According to anisotropic Eliashberg theory in r2SCAN, Ca2Mo2C3 (#12) (spin-orbit: if heavy) has an anisotropic Migdal–Eliashberg critical temperature Tc (r²SCAN, SOC-corrected where applicable) of 0.9 K.
According to anisotropic Eliashberg theory in r2SCAN, Y8P3S4 (C2/m) has an anisotropic Migdal–Eliashberg critical temperature Tc (r²SCAN, SOC-corrected where applicable) of 0.0 K.